Simulation summary

[r2SCAN+rVV10] CsRb2Bi [Fm-3m]: E above hull = 0.0 meV per atom, E_coh = 1.77 eV atom⁻¹, ρ = 4.75 g/cm3, SOC-corrected formation energy = -0.514 eV atom⁻¹
[r2SCAN] Pt3InSn [R-3m]: shear elastic modulus = 59 GPa, tensile modulus = 158 GPa
[r2SCAN] Cs2CdP2O7 [Pnma]: cadmium electric field gradient (Vzz) = 6.31 ×10²¹ V/m², electric field gradient asymmetry η at the cadmium nucleus = 0.14
[MACE-MPA-0+D3(BJ) (machine-learned potential)] double perovskite barium lutetium tantalate: frequency of the lowest Γ-point optical mode (negative values denote imaginary frequencies) = 28.98 cm⁻¹